{"formula": "CsCl-type TiFe", "case": "Fe-57 Moessbauer spectrometry", "xc": "DFT-r2SCAN", "isomer shift against α-iron (Fe) [mm/s]": -0.28, "quadrupole splitting (Fe) [mm/s]": 0.00}